Computed values

Calculations on LaCoRh2B in P4/mmm with r²SCAN yield a magnetisation of 0.14 T and a spin polarisation at Fermi level of -71 %.
Calculations on a vacant Se site (VSe) in Ga2 Se4 Zn1 in P4̄2m, No. 111 (in the growth that favours it most) with r2SCAN with HSE06 band edges (remark: further charges may be stable) yield a formation energy with Fermi level at valence band top (charge +2) of 0.21 eV, a formation energy with Fermi level at valence band top (charge +1) of 1.37 eV, a formation energy with Fermi level at valence band top (charge 0) of 1.95 eV, a formation energy with Fermi level at valence band top (charge -1) of 3.98 eV and a formation energy with Fermi level at valence band top (charge -2) of 5.84 eV.
With r2SCAN with spin–orbit coupling, we obtain for holes in As1 Lu1 Se1 in Pnma, No. 62 (remark: The undoped crystal's own electrons and holes change the coefficient by 10 μV/K or more up to 10¹⁹ per cm³ at 300 K, up to 10²⁰ at 600 K and up to 10²⁰ at 900 K, and the second set's often at heavier doping and lower temperature too. Those values, of which some even have their sign reversed, hang on the gap, and on giving electrons and holes the same relaxation time. r2SCAN usually makes a gap too narrow) a Seebeck coefficient at 900 K (doping 1e+18 per cm³) of -107 μV/K, a Seebeck coefficient at 900 K (doping 1e+19 per cm³) of -99 μV/K, a Seebeck coefficient at 900 K (doping 1e+20 per cm³) of -9 μV/K and a Seebeck coefficient at 900 K (doping 1e+21 per cm³) of 109 μV/K.
With r2SCAN with HSE06 band edges, we obtain for a S-on-Al antisite defect (SAl) in Ag2 Al2 S3 Se1 in C2, No. 5 a unpaired electrons (charge +1) of 0.00, a unpaired electrons (charge 0) of 1, a unpaired electrons (charge -1) of 0.00, a unpaired electrons (charge -2) of 1 and a unpaired electrons (charge -3) of 0.00.
Calculations on Al1 Ba1 La1 O6 Ti1 in F4̄3m, No. 216 with r²SCAN yield a density of 6.28 g/cm³ and a cohesive energy of 6.59 eV/atom.
With r2SCAN+rVV10, we obtain for Cl7 Ge2 Rb3 in I4/mmm, No. 139 a distance to the next valence band of 0.52 eV.
With LDA, we obtain for Hf5 Ir4 Rh1 in P4/mmm, No. 123 a density of states within about 0.2 eV of the Fermi level of 0.789 states/eV per atom.
With r2SCAN+rVV10, we obtain for Br6 Cs1 Hg1 Sc1 in P312, No. 149 a quadrupole coupling size (Sc) of 2.01 MHz, a highest NQR line (Sc) of 0.431 MHz, a field gradient Vzz (Br) of -15.5 ×10²¹ V/m², a field gradient's asymmetry (Br) of 0.57, a quadrupole coupling size (Br) of 116 MHz and a highest NQR line (Br) of 60.9 MHz.
With r2SCAN with HSE06 band edges, we obtain for Bi vacancy in Ca2AgBiS4 in Fmm2 (in the growth that favours it most) a formation energy with Fermi level in mid gap of 0.12 eV.
Calculations on wurtzite AlN (+1.12% shear strain between [11-20] and [1-100]) with HSE yield a computed smallest direct gap of 5.617 eV, a hole mass (harmonic mean over directions) of 0.673 m_e, an energy relative to the unstrained cell of 0.561 meV/atom and a shear stress of 1.489 GPa. Measurements on unstrained AlN (adamantine, P63mc) find a band gap of 6.2 eV (300 K).
Calculations on Cd1 Mg5 Sn2 Zn4 in I4/mmm, No. 139 (+0.8% biaxial strain in the (001) plane) with PET-OMat-S (machine-learned potential) (remark: without LO-TO splitting) yield a highest zone-center phonon of 228 cm-1.
With r2SCAN+D3(BJ)-ATM, we obtain for RbHTe in P21/m a static dielectric constant of 5.
Calculations on Co3 Cu1 Ni4 in Cm, No. 8 with EAM (force field) yield a shear modulus (Hill average) of 74.77 GPa, a Young's modulus (Hill average) of 196.2 GPa, a Poisson's ratio (Hill average) of 0.312, a longitudinal speed of sound in a polycrystal of 5.547 km/s, a transverse speed of sound in a polycrystal of 2.901 km/s and an elastic Debye temperature of 433.1 K.
With r²SCAN, we obtain for B2 Cr1 Zr1 in Amm2, No. 38 a mean Bader charge (Zr) of 1.51 e, a mean Bader charge (Cr) of 0.49 e and a mean Bader charge (B) of -1.00 e.
With HSE, we obtain for Ba vacancy in Ba2LaSbO6 in R-3 a transition level above valence band (0/-2) of 0.83 eV and a transition level below conduction band (0/-2) of 5.02 eV.
With r²SCAN, we obtain for the (001) surface of YAg3P2S8 in C2/c (ending in S over 2 S, P and S, from the bulk band edges) a surface ionization energy of 6.7 eV.